Computed values

Calculations on YClBr2 (C2/m) with LDA yield a lowest zone-centre optic mode frequency (negative when imaginary) of 38.83 cm^-1, a mean electronic dielectric constant ε_∞ of 3.522 and an isotropically averaged refractive index n(λ → ∞) of 1.877. With r2SCAN, we obtain for Ir3Ga2Al (P4/mmm) an Al 3p orbital occupancy per atom of 2.1 and a normalized first moment of the occupied Al 3p projected density of states about E_F of -5.77 eV.